Calculated properties

When a β-Al$_{0.75}$In$_{0.5}$Ga$_{0.75}$O$_3$/β-Al$_{1.5}$In$_{0.25}$Ga$_{0.25}$O$_3$ heterostructure (substrate: β-Ga$_2$O$_3$(001)) is calculated with a dielectric-dependent hybrid with spin–orbit coupling, the conduction band offset of β-Al$_{1.5}$In$_{0.25}$Ga$_{0.25}$O$_3$ with respect to β-Al$_{0.75}$In$_{0.5}$Ga$_{0.75}$O$_3$ is 0.813 eV, the calculated band gap E$_g$ of β-Al$_{0.75}$In$_{0.5}$Ga$_{0.75}$O$_3$ is 4.99 eV and the calculated band gap E$_g$ of β-Al$_{1.5}$In$_{0.25}$Ga$_{0.25}$O$_3$ is 6.21 eV.
We ran HSE06 with spin–orbit coupling on In0.5Al0.5As/Al0.25Ga0.75As0.5Sb0.5 on InP(001) and found that its conduction band offset of Al$_{0.25}$Ga$_{0.75}$As$_{0.5}$Sb$_{0.5}$ with respect to In$_{0.5}$Al$_{0.5}$As is 0.192 eV, its valence band offset of In$_{0.5}$Al$_{0.5}$As with respect to Al$_{0.25}$Ga$_{0.75}$As$_{0.5}$Sb$_{0.5}$ is -0.562 eV, its calculated band gap E$_g$ of In$_{0.5}$Al$_{0.5}$As is 1.429 eV and its calculated band gap E$_g$ of Al$_{0.25}$Ga$_{0.75}$As$_{0.5}$Sb$_{0.5}$ is 1.060 eV.
We ran a dielectric-dependent hybrid with spin–orbit coupling on the junction between SrSnO3 and BiAlxSc1−xO3 (x = 0.25) (substrate: PrScO3(001)) (remark: this method failed a lab check: barrier for electrons) and found that its conduction band offset of BiAl$_{0.25}$Sc$_{0.75}$O$_3$ with respect to SrSnO$_3$ is 0.279 eV.
We ran HSE06 with spin–orbit coupling on a GaAsSb (Sb fraction 0.6875)/AlAsSb (Sb fraction 0.5625) heterostructure (substrate: InP(001)) and found that its conduction band offset of AlAs$_{0.4375}$Sb$_{0.5625}$ with respect to GaAs$_{0.3125}$Sb$_{0.6875}$ is 0.250 eV, its valence band offset of GaAs$_{0.3125}$Sb$_{0.6875}$ with respect to AlAs$_{0.4375}$Sb$_{0.5625}$ is 0.578 eV, its calculated band gap E$_g$ of GaAs$_{0.3125}$Sb$_{0.6875}$ is 0.652 eV and its calculated band gap E$_g$ of AlAs$_{0.4375}$Sb$_{0.5625}$ is 1.48 eV.
We ran HSE06 with spin–orbit coupling on GaAs0.5Sb0.5/In0.125Al0.875As on In0.21Ga0.79As(001) and found that its conduction band offset of In$_{0.125}$Al$_{0.875}$As with respect to GaAs$_{0.5}$Sb$_{0.5}$ is 0.0578 eV, its valence band offset of GaAs$_{0.5}$Sb$_{0.5}$ with respect to In$_{0.125}$Al$_{0.875}$As is 1.02 eV, its calculated band gap E$_g$ of GaAs$_{0.5}$Sb$_{0.5}$ is 0.833 eV and its calculated band gap E$_g$ of In$_{0.125}$Al$_{0.875}$As is 1.91 eV.
When a gallium antimonide/In$_{0.0625}$Al$_{0.9375}$As$_{0.375}$Sb$_{0.625}$ heterostructure (substrate: InAs(001)) is calculated with HSE06 with spin–orbit coupling, the conduction band offset of In$_{0.0625}$Al$_{0.9375}$As$_{0.375}$Sb$_{0.625}$ with respect to GaSb is 0.214 eV, the valence band offset of GaSb with respect to In$_{0.0625}$Al$_{0.9375}$As$_{0.375}$Sb$_{0.625}$ is 0.578 eV, the calculated band gap E$_g$ of GaSb is 0.610 eV and the calculated band gap E$_g$ of In$_{0.0625}$Al$_{0.9375}$As$_{0.375}$Sb$_{0.625}$ is 1.402 eV.
We ran HSE06 with spin–orbit coupling on an InAlSb (In fraction 0.0625)/gallium antimonide heterostructure (substrate: GaSb(001)) and found that its conduction band offset of GaSb with respect to In$_{0.0625}$Al$_{0.9375}$Sb is -0.424 eV, its valence band offset of In$_{0.0625}$Al$_{0.9375}$Sb with respect to GaSb is -0.389 eV, its calculated band gap E$_g$ of In$_{0.0625}$Al$_{0.9375}$Sb is 1.402 eV and its calculated band gap E$_g$ of GaSb is 0.589 eV.
When In0.625Al0.375P/In0.625Ga0.375P on GaAs(110) is calculated with HSE06 with spin–orbit coupling, the conduction band offset of In$_{0.625}$Ga$_{0.375}$P with respect to In$_{0.625}$Al$_{0.375}$P is -0.123 eV, the valence band offset of In$_{0.625}$Al$_{0.375}$P with respect to In$_{0.625}$Ga$_{0.375}$P is -0.194 eV, the calculated band gap E$_g$ of In$_{0.625}$Al$_{0.375}$P is 2.078 eV and the calculated band gap E$_g$ of In$_{0.625}$Ga$_{0.375}$P is 1.761 eV.
When a gallium antimonide/AlGaSb (Al fraction 0.4375) heterostructure (substrate: Al$_{0.25}$Ga$_{0.75}$Sb(001)) is calculated with HSE06 with spin–orbit coupling, the conduction band offset of Al$_{0.4375}$Ga$_{0.5625}$Sb with respect to GaSb is 0.350 eV, the valence band offset of GaSb with respect to Al$_{0.4375}$Ga$_{0.5625}$Sb is 0.213 eV, the calculated band gap E$_g$ of GaSb is 0.560 eV and the calculated band gap E$_g$ of Al$_{0.4375}$Ga$_{0.5625}$Sb is 1.12 eV.
When a ZnCdSe (Zn fraction 0.1875)/Cd$_{0.5}$Mg$_{0.5}$S$_{0.5}$Se$_{0.1875}$Te$_{0.3125}$ heterostructure (substrate: InP(001)) is calculated with HSE06 with spin–orbit coupling, the conduction band offset of Cd$_{0.5}$Mg$_{0.5}$S$_{0.5}$Se$_{0.1875}$Te$_{0.3125}$ with respect to Zn$_{0.1875}$Cd$_{0.8125}$Se is 0.611 eV, the valence band offset of Zn$_{0.1875}$Cd$_{0.8125}$Se with respect to Cd$_{0.5}$Mg$_{0.5}$S$_{0.5}$Se$_{0.1875}$Te$_{0.3125}$ is -0.00164 eV, the calculated band gap E$_g$ of Zn$_{0.1875}$Cd$_{0.8125}$Se is 1.46 eV and the calculated band gap E$_g$ of Cd$_{0.5}$Mg$_{0.5}$S$_{0.5}$Se$_{0.1875}$Te$_{0.3125}$ is 2.07 eV.
We ran a dielectric-dependent hybrid with spin–orbit coupling on a PbZr$_{0.25}$Ti$_{0.75}$O$_3$/sodium tantalate heterostructure (substrate: PbZr$_{0.25}$Ti$_{0.75}$O$_3$(001)) (remark: this method failed a lab check: barrier for electrons) and found that its conduction band offset of NaTaO$_3$ with respect to PbZr$_{0.25}$Ti$_{0.75}$O$_3$ is 0.502 eV.
We ran HSE06 with spin–orbit coupling on an indium phosphide/InGaAs (In fraction 0.625) heterostructure (substrate: InP(110)) and found that its conduction band offset of In$_{0.625}$Ga$_{0.375}$As with respect to InP is -0.345 eV, its valence band offset of InP with respect to In$_{0.625}$Ga$_{0.375}$As is -0.486 eV, its calculated band gap E$_g$ of InP is 1.38 eV and its calculated band gap E$_g$ of In$_{0.625}$Ga$_{0.375}$As is 0.553 eV.
When a GeSn (Sn fraction 0.0625)/gallium arsenide heterostructure (substrate: GaAs(110)) is calculated with HSE06 with spin–orbit coupling (remark: this method failed a lab check: barrier for electrons), the conduction band offset of GaAs with respect to Ge$_{0.9375}$Sn$_{0.0625}$ is 0.096 eV.
We ran HSE06 with spin–orbit coupling on a MgSSe (Se fraction 0.125)/HgZnSe (Hg fraction 0.375) heterostructure (substrate: ZnSe(001)) and found that its conduction band offset of Hg$_{0.375}$Zn$_{0.625}$Se with respect to MgS$_{0.875}$Se$_{0.125}$ is -1.473 eV, its valence band offset of MgS$_{0.875}$Se$_{0.125}$ with respect to Hg$_{0.375}$Zn$_{0.625}$Se is -1.670 eV, its calculated band gap E$_g$ of MgS$_{0.875}$Se$_{0.125}$ is 4.234 eV and its calculated band gap E$_g$ of Hg$_{0.375}$Zn$_{0.625}$Se is 1.091 eV.
We ran HSE06 with spin–orbit coupling on a gallium arsenide/In$_{0.125}$Ga$_{0.875}$As$_{0.875}$P$_{0.125}$ heterostructure (substrate: GaAs(110)) and found that its conduction band offset of In$_{0.125}$Ga$_{0.875}$As$_{0.875}$P$_{0.125}$ with respect to GaAs is -0.068 eV, its valence band offset of GaAs with respect to In$_{0.125}$Ga$_{0.875}$As$_{0.875}$P$_{0.125}$ is -0.005 eV, its calculated band gap E$_g$ of GaAs is 1.304 eV and its calculated band gap E$_g$ of In$_{0.125}$Ga$_{0.875}$As$_{0.875}$P$_{0.125}$ is 1.231 eV.
We ran HSE06 with spin–orbit coupling on Zn0.25Cd0.75S0.8125Se0.1875/Zn0.25Mg0.75S0.75Te0.25 on InP(001) and found that its conduction band offset of Zn$_{0.25}$Mg$_{0.75}$S$_{0.75}$Te$_{0.25}$ with respect to Zn$_{0.25}$Cd$_{0.75}$S$_{0.8125}$Se$_{0.1875}$ is 0.915 eV, its valence band offset of Zn$_{0.25}$Cd$_{0.75}$S$_{0.8125}$Se$_{0.1875}$ with respect to Zn$_{0.25}$Mg$_{0.75}$S$_{0.75}$Te$_{0.25}$ is -0.225 eV, its calculated band gap E$_g$ of Zn$_{0.25}$Cd$_{0.75}$S$_{0.8125}$Se$_{0.1875}$ is 2.033 eV and its calculated band gap E$_g$ of Zn$_{0.25}$Mg$_{0.75}$S$_{0.75}$Te$_{0.25}$ is 2.723 eV.